Computed values

Q: What does r2SCAN give for Pd2IrS2 (Ibam)?
A: The energy above hull is 173 meV/atom, the cohesive energy is 4.45 eV/atom, the states at Fermi level is 0.35 per eV per atom, the unenhanced Sommerfeld coefficient is 4.20 mJ/(mol K²), the density is 9.93 g/cm³ and the formation energy with spin-orbit coupling is -0.193 eV/atom.

Q: What does r2SCAN give for Ni2IrZn8 (C2/m)?
A: The energy above hull is 32 meV/atom, the cohesive energy is 2.77 eV/atom, the states at Fermi level is 0.27 per eV per atom, the unenhanced Sommerfeld coefficient is 7.0 mJ/(mol K²), the density is 9.70 g/cm³ and the formation energy with spin-orbit coupling is -0.200 eV/atom.

Q: What does r2SCAN give for MgZrIr4Zn2 (P4/mmm)?
A: The energy above hull is 65 meV/atom, the cohesive energy is 5.37 eV/atom, the states at Fermi level is 0.32 per eV per atom, the unenhanced Sommerfeld coefficient is 6.00 mJ/(mol K²), the density is 14.2 g/cm³ and the formation energy with spin-orbit coupling is -0.494 eV/atom.

Task: estimate the r2SCAN result for Ca2Co2Si2C (C2/m).
Answer: energy above hull 60 meV/atom, cohesive energy 4.77 eV/atom, states at Fermi level 0.39 per eV per atom, unenhanced Sommerfeld coefficient 6.37 mJ/(mol K²) and density 4.04 g/cm³

Q: What does r2SCAN give for V6SnAs (Pm-3)?
A: The energy above hull is 38 meV/atom, the cohesive energy is 4.57 eV/atom, the states at Fermi level is 0.79 per eV per atom, the unenhanced Sommerfeld coefficient is 14.88 mJ/(mol K²), the density is 7.39 g/cm³ and the formation energy with spin-orbit coupling is -0.299 eV/atom.

Task: estimate the r2SCAN result for SrNiSn3 (Pmn21).
Answer: energy above hull 46 meV/atom, cohesive energy 3.65 eV/atom, states at Fermi level 0.35 per eV per atom, unenhanced Sommerfeld coefficient 4.15 mJ/(mol K²), density 6.74 g/cm³ and formation energy with spin-orbit coupling -0.400 eV/atom

Q: What does r2SCAN give for Cr12Al17 (I-43m)?
A: The energy above hull is 220 meV/atom, the cohesive energy is 3.55 eV/atom, the states at Fermi level is 0.49 per eV per atom, the unenhanced Sommerfeld coefficient is 33.6 mJ/(mol K²) and the density is 4.18 g/cm³.

Task: estimate the r2SCAN result for Ti2IrIn (P4/mmm).
Answer: energy above hull 25 meV/atom, cohesive energy 5.33 eV/atom, states at Fermi level 0.83 per eV per atom, unenhanced Sommerfeld coefficient 7.80 mJ/(mol K²), density 9.78 g/cm³ and formation energy with spin-orbit coupling -0.612 eV/atom

Task: estimate the r2SCAN result for Ag2ZnAlS4 (I-4).
Answer: energy above hull 76 meV/atom, cohesive energy 3.48 eV/atom, states at Fermi level 0.79 per eV per atom, unenhanced Sommerfeld coefficient 14.80 mJ/(mol K²) and density 4.28 g/cm³

Q: What does r2SCAN give for Ba9Pt2Au4 (P-3c1)?
A: The energy above hull is 25 meV/atom, the cohesive energy is 3.59 eV/atom, the states at Fermi level is 0.60 per eV per atom, the unenhanced Sommerfeld coefficient is 21.0 mJ/(mol K²), the density is 6.30 g/cm³ and the formation energy with spin-orbit coupling is -0.667 eV/atom.

Task: estimate the r2SCAN result for EuPtGe (P213).
Answer: energy above hull 0.0 meV/atom, cohesive energy 4.93 eV/atom, states at Fermi level 0.46 per eV per atom, unenhanced Sommerfeld coefficient 3.27 mJ/(mol K²), density 10 g/cm³ and formation energy with spin-orbit coupling -1.005 eV/atom

Q: What does r2SCAN give for Sc2PtCu2 (Immm)?
A: The energy above hull is 93 meV/atom, the cohesive energy is 4.91 eV/atom, the states at Fermi level is 0.52 per eV per atom, the unenhanced Sommerfeld coefficient is 6.15 mJ/(mol K²), the density is 8.31 g/cm³ and the formation energy with spin-orbit coupling is -0.599 eV/atom.

Q: What does r2SCAN give for RaPtAsO6 (P312)?
A: The energy above hull is 78 meV/atom, the cohesive energy is 4.50 eV/atom, the states at Fermi level is 0.13 per eV per atom, the unenhanced Sommerfeld coefficient is 2.61 mJ/(mol K²), the density is 7.26 g/cm³ and the formation energy with spin-orbit coupling is -1.507 eV/atom.

Q: What does r2SCAN give for Pd2Cu2Al3 (R-3m)?
A: The energy above hull is 60 meV/atom, the cohesive energy is 4.39 eV/atom, the states at Fermi level is 0.24 per eV per atom, the unenhanced Sommerfeld coefficient is 4.06 mJ/(mol K²) and the density is 7.36 g/cm³.

Q: What does r2SCAN give for Sc8C3Se2 (C2/m)?
A: The energy above hull is 52 meV/atom, the cohesive energy is 5.57 eV/atom, the states at Fermi level is 0.65 per eV per atom, the unenhanced Sommerfeld coefficient is 19.8 mJ/(mol K²) and the density is 3.74 g/cm³.

Task: estimate the r2SCAN result for Hf4AuInC2 (P-6m2).
Answer: energy above hull 55 meV/atom, cohesive energy 6.60 eV/atom, states at Fermi level 0.62 per eV per atom, unenhanced Sommerfeld coefficient 11.60 mJ/(mol K²), density 12.83 g/cm³ and formation energy with spin-orbit coupling -0.802 eV/atom

Q: What does r2SCAN give for MnRhPdPt (Pmmm)?
A: The energy above hull is 56 meV/atom, the cohesive energy is 4.96 eV/atom, the states at Fermi level is 0.84 per eV per atom, the unenhanced Sommerfeld coefficient is 7.92 mJ/(mol K²), the density is 13.17 g/cm³ and the formation energy with spin-orbit coupling is -0.339 eV/atom.

Task: estimate the r2SCAN+rVV10 result for Ti2CCl2 (R-3m).
Answer: energy above hull 0.0 meV/atom, cohesive energy 5.70 eV/atom, states at Fermi level 0.31 per eV per atom, unenhanced Sommerfeld coefficient 3.65 mJ/(mol K²) and density 3.84 g/cm³

Q: What does r2SCAN give for Sc2Ti4Ga3N3 (C2/c)?
A: The energy above hull is 0.0 meV/atom, the cohesive energy is 5.50 eV/atom, the states at Fermi level is 0.37 per eV per atom, the unenhanced Sommerfeld coefficient is 10.4 mJ/(mol K²) and the density is 5.39 g/cm³.

Q: What does r2SCAN give for ScFeSi2 (Pbam)?
A: The energy above hull is 39 meV/atom, the cohesive energy is 5.07 eV/atom, the states at Fermi level is 0.45 per eV per atom, the unenhanced Sommerfeld coefficient is 4.24 mJ/(mol K²) and the density is 4.59 g/cm³.
Experiment gives ScFeSi2 (Cmce) a density of 4.52 g/cm³ (X-ray density, X-ray diffraction).

Task: estimate the r2SCAN result for Y2HfCu4Ge4 (Immm).
Answer: energy above hull 34 meV/atom, cohesive energy 4.74 eV/atom, states at Fermi level 0.25 per eV per atom, unenhanced Sommerfeld coefficient 6.6 mJ/(mol K²), density 8.13 g/cm³ and formation energy with spin-orbit coupling -0.585 eV/atom

Task: estimate the r2SCAN result for CaAgAl (Imma).
Answer: energy above hull 0.0 meV/atom, cohesive energy 3.19 eV/atom, states at Fermi level 0.42 per eV per atom, unenhanced Sommerfeld coefficient 3.00 mJ/(mol K²) and density 4.58 g/cm³

Q: What does r2SCAN give for Mo3Cr3B4 (Amm2)?
A: The energy above hull is 32 meV/atom, the cohesive energy is 5.59 eV/atom, the states at Fermi level is 0.50 per eV per atom, the unenhanced Sommerfeld coefficient is 11.7 mJ/(mol K²) and the density is 7.90 g/cm³.

Q: What does r2SCAN give for Y3Pd4Al7 (C2/m)?
A: The energy above hull is 30 meV/atom, the cohesive energy is 4.69 eV/atom, the states at Fermi level is 0.47 per eV per atom, the unenhanced Sommerfeld coefficient is 15.5 mJ/(mol K²) and the density is 5.71 g/cm³.

Task: estimate the r2SCAN result for Ti5Ge3 (P63/mcm).
Answer: energy above hull 0.0 meV/atom, cohesive energy 5.13 eV/atom, states at Fermi level 0.55 per eV per atom, unenhanced Sommerfeld coefficient 10.40 mJ/(mol K²) and density 5.92 g/cm³

Task: estimate the r2SCAN result for Ti3NbFe2 (P4/mmm).
Answer: energy above hull 34 meV/atom, cohesive energy 5.09 eV/atom, states at Fermi level 0.60 per eV per atom, unenhanced Sommerfeld coefficient 8.46 mJ/(mol K²) and density 6.62 g/cm³

Q: What does r2SCAN give for Sc4SbTeSe2 (P2/m)?
A: The energy above hull is 49 meV/atom, the cohesive energy is 4.75 eV/atom, the states at Fermi level is 0.53 per eV per atom, the unenhanced Sommerfeld coefficient is 9.92 mJ/(mol K²), the density is 5.34 g/cm³ and the formation energy with spin-orbit coupling is -1.501 eV/atom.

Q: What does r2SCAN give for MnNi2Pd8 (C2/m)?
A: The energy above hull is 26 meV/atom, the cohesive energy is 4.25 eV/atom, the states at Fermi level is 0.76 per eV per atom, the unenhanced Sommerfeld coefficient is 19.8 mJ/(mol K²) and the density is 10.81 g/cm³.

Q: What does r2SCAN give for Ba2Zn4GaSi3 (P-4m2)?
A: The energy above hull is 33 meV/atom, the cohesive energy is 3.02 eV/atom, the states at Fermi level is 0.26 per eV per atom, the unenhanced Sommerfeld coefficient is 6.1 mJ/(mol K²) and the density is 5.51 g/cm³.

Q: What does r2SCAN give for CoRhIr2 (C2/m)?
A: The energy above hull is 24 meV/atom, the cohesive energy is 6.10 eV/atom, the states at Fermi level is 0.95 per eV per atom, the unenhanced Sommerfeld coefficient is 9.00 mJ/(mol K²), the density is 16.89 g/cm³ and the formation energy with spin-orbit coupling is -0.007 eV/atom.

Task: estimate the r2SCAN result for MnPd5Zn2 (I4/mmm).
Answer: energy above hull 1 meV/atom, cohesive energy 3.84 eV/atom, states at Fermi level 0.20 per eV per atom, unenhanced Sommerfeld coefficient 3.84 mJ/(mol K²) and density 10.33 g/cm³

Q: What does r2SCAN give for ScPdZn3 (Pm-3m)?
A: The energy above hull is 8 meV/atom, the cohesive energy is 3.00 eV/atom, the states at Fermi level is 0.51 per eV per atom, the unenhanced Sommerfeld coefficient is 6.05 mJ/(mol K²) and the density is 7.18 g/cm³.